DFT results

Calculations on a neutral vacant Co site (VCo) in In3Co2Zr3 (#157) (24-atom cell) with GAM yield a density of states within about 0.4 eV of the Fermi level of 0.729 states/eV per atom. Calculations on PbCaSrBr6 (#102) with r²SCAN+rVV10 yield a field gradient Vzz (Sr) of 1.62 ×10²¹ V/m², a field gradient's asymmetry (Sr) of 0.81, a quadrupole coupling size (Sr) of 12.0 MHz, a highest NQR line (Sr) of 1.89 MHz, a field gradient Vzz (Ca) of -0.64 ×10²¹ V/m² and a field gradient's asymmetry (Ca) of 0.37.